DFT-r2SCAN predicts that orthorhombic MgScZr2N4 [Imma, orthorhombic] has a shear modulus of elasticity of 159 GPa, a Young's modulus E of 382 GPa, a Poisson's ratio of 0.20, a density of 5.52 g/cm³, a B of 215 GPa and a universal anisotropic index of 0.05.

r2SCAN+U predicts that LiNi3W4O16 [P-1] has a shear modulus of elasticity of 56 GPa and a Young's modulus E of 149 GPa.

DFT-r2SCAN gives ω-IrCu2Al7 a shear modulus of elasticity of 80 GPa and a Young's modulus E of 200 GPa.

DFT-r2SCAN predicts that CaNi3P2 [C2/m] has a shear modulus of elasticity of 72.4 GPa, a Young's modulus E of 184 GPa, a Poisson's ratio of 0.27, a density of 5.62 g/cm³, a B of 131 GPa and a universal anisotropic index of 0.25.

DFT-r2SCAN gives tetragonal Ba3SnRuO7 [I4mm, tetragonal] a shear modulus of elasticity of 65.9 GPa, a Young's modulus E of 169 GPa, a Poisson's ratio of 0.28, a density of 6.90 g/cm³, a B of 128 GPa and a universal anisotropic index of 0.17.

r2SCAN+U predicts that rhombohedral TiNb3O6 [R-3, rhombohedral] has a shear modulus of elasticity of 79 GPa and a Young's modulus E of 204 GPa.

r2SCAN+U predicts that clinopyroxene MgGeO3 [C2/c] has a shear modulus of elasticity of 74 GPa and a Young's modulus E of 186 GPa.

r2SCAN+U predicts that rhombohedral PbNi2SnO6 [R3, rhombohedral] has a shear modulus of elasticity of 78 GPa and a Young's modulus E of 204 GPa.

DFT-r2SCAN gives triclinic Sr7V4Te12O41 [P-1, triclinic] a shear modulus of elasticity of 23 GPa and a Young's modulus E of 59 GPa.

DFT-r2SCAN gives trigonal Mg2Au3Ga [P-3m1, trigonal] a shear modulus of elasticity of 17.0 GPa, a Young's modulus E of 48.1 GPa, a Poisson's ratio of 0.42, a density of 11.4 g/cm³, a B of 96.9 GPa and a universal anisotropic index of 7.0.

r2SCAN+rVV10 predicts that tetragonal BaCaSb [P4/nmm, tetragonal] has a shear modulus of elasticity of 19.5 GPa, a Young's modulus E of 48.3 GPa, a Poisson's ratio of 0.24, a density of 4.49 g/cm³, a B of 30.6 GPa and a universal anisotropic index of 0.56.

r2SCAN+rVV10 predicts that triclinic C6H6N4O3Pb [P-1, triclinic] has a shear modulus of elasticity of 11.2 GPa, a Young's modulus E of 29.2 GPa, a Poisson's ratio of 0.30, a density of 3.16 g/cm³, a B of 21.8 GPa and a universal anisotropic index of 2.1.

DFT-r2SCAN predicts that monoclinic TiV2C3 [C2/m, monoclinic] has a shear modulus of elasticity of 219 GPa, a Young's modulus E of 530 GPa, a Poisson's ratio of 0.21, a density of 5.55 g/cm³, a B of 302 GPa and a universal anisotropic index of 0.04.

DFT-r2SCAN predicts that tetragonal Sr2Au4Al3Sn [P-4m2, tetragonal] has a shear modulus of elasticity of 28.4 GPa, a Young's modulus E of 76.1 GPa, a Poisson's ratio of 0.34, a density of 8.74 g/cm³, a B of 78.1 GPa and a universal anisotropic index of 0.42.

DFT-r2SCAN predicts that orthorhombic CaCuZn2 [Cmcm, orthorhombic] has a shear modulus of elasticity of 26.5 GPa, a Young's modulus E of 67.2 GPa, a Poisson's ratio of 0.27, a density of 5.28 g/cm³, a B of 44.6 GPa and a universal anisotropic index of 1.1.

DFT-r2SCAN predicts that Sr2Pt8Ge [Amm2] has a shear modulus of elasticity of 54.9 GPa, a Young's modulus E of 147 GPa, a Poisson's ratio of 0.34, a density of 14.3 g/cm³, a B of 153 GPa and a universal anisotropic index of 0.12.

DFT-r2SCAN gives titanite-type CaAlTaO5 a shear modulus of elasticity of 47 GPa and a Young's modulus E of 126 GPa.

DFT-r2SCAN gives rhombohedral praseodymium formate [R3m, rhombohedral] a shear modulus of elasticity of 31.6 GPa, a Young's modulus E of 84.0 GPa, a Poisson's ratio of 0.33, a density of 3.40 g/cm³, a B of 80.6 GPa and a universal anisotropic index of 0.48.

DFT-r2SCAN predicts that tetragonal La2CoInGa [P4/mmm, tetragonal] has a shear modulus of elasticity of 25.8 GPa, a Young's modulus E of 67.7 GPa, a Poisson's ratio of 0.31, a density of 6.73 g/cm³, a B of 59.1 GPa and a universal anisotropic index of 1.6.

DFT-r2SCAN gives monoclinic Ba2Ir3O8 [C2/m, monoclinic] a shear modulus of elasticity of 34 GPa and a Young's modulus E of 94 GPa.

DFT-r2SCAN predicts that tetragonal Ba4Ca3 [I4/mmm, tetragonal] has a shear modulus of elasticity of 7 GPa and a Young's modulus E of 19 GPa.

DFT-r2SCAN predicts that monoclinic K2Hg2(SO3)Cl4 [P21/m, monoclinic] has a shear modulus of elasticity of 7.9 GPa, a Young's modulus E of 21.1 GPa, a Poisson's ratio of 0.34, a density of 4.21 g/cm³, a B of 21.9 GPa and a universal anisotropic index of 0.75.

DFT-r2SCAN gives tetragonal CuGeAs2 [I-42d, tetragonal] a shear modulus of elasticity of 19.7 GPa, a Young's modulus E of 54.5 GPa, a Poisson's ratio of 0.38, a density of 5.59 g/cm³, a B of 76.3 GPa and a universal anisotropic index of 1.7.

r2SCAN+rVV10 gives monoclinic Nd4Al2O9 a shear modulus of elasticity of 62 GPa and a Young's modulus E of 161 GPa.

r2SCAN+rVV10 predicts that triclinic CuSn(NH3)2(OH)6 [P-1, triclinic] has a shear modulus of elasticity of 17.4 GPa, a Young's modulus E of 45.8 GPa, a Poisson's ratio of 0.32, a density of 3.18 g/cm³, a B of 40.5 GPa and a universal anisotropic index of 3.2.

DFT-r2SCAN gives tetragonal MnNi5S [P4/mmm, tetragonal] a shear modulus of elasticity of 78.9 GPa, a Young's modulus E of 206 GPa, a Poisson's ratio of 0.31, a density of 7.85 g/cm³, a B of 177 GPa and a universal anisotropic index of 0.43.

DFT-r2SCAN gives Ta5Cu4Si4 [I4/m] a shear modulus of elasticity of 115 GPa, a Young's modulus E of 292 GPa, a Poisson's ratio of 0.27, a density of 11.5 g/cm³, a B of 209 GPa and a universal anisotropic index of 0.22.

r2SCAN+rVV10 gives SrCa2LaTe4 [P2/m] a shear modulus of elasticity of 26.4 GPa, a Young's modulus E of 66.1 GPa, a Poisson's ratio of 0.25, a density of 5.08 g/cm³, a B of 44.5 GPa and a universal anisotropic index of 1.4.

r2SCAN+U predicts that monoclinic Sr2LaWO6 [C2/m, monoclinic] has a shear modulus of elasticity of 42.6 GPa, a Young's modulus E of 115 GPa, a Poisson's ratio of 0.35, a density of 6.54 g/cm³, a B of 130 GPa and a universal anisotropic index of 2.3.

DFT-r2SCAN gives tetragonal SrNiPN [P4/nmm, tetragonal] a shear modulus of elasticity of 66.8 GPa, a Young's modulus E of 169 GPa, a Poisson's ratio of 0.26, a density of 5.34 g/cm³, a B of 118 GPa and a universal anisotropic index of 0.04.

r2SCAN+rVV10 gives Y5Bi4Te [I4/m] a shear modulus of elasticity of 38.1 GPa, a Young's modulus E of 94.9 GPa, a Poisson's ratio of 0.25, a density of 7.61 g/cm³, a B of 62.1 GPa and a universal anisotropic index of 1.2.

r2SCAN+rVV10 predicts that monoclinic calcium thiocyanate [C2/c, monoclinic] has a shear modulus of elasticity of 21 GPa and a Young's modulus E of 54 GPa.